Calculated properties

Calculations on CuSm3SiS7 (No. 173) with r²SCAN yield a piezoelectric stress coefficient e_33 maximized over crystal orientation of 0.92 C m⁻², a maximum longitudinal piezoelectric strain coefficient of 15.2 pC/N, a maximum shear piezoelectric response d_shear of 18.4 pC/N, a magnitude of the hydrostatic piezoelectric coefficient d_h of 1.3 pC/N, a maximum longitudinal piezoelectric voltage coefficient of 94.2 mV m/N and a (k_t²)_max of 5.3 %.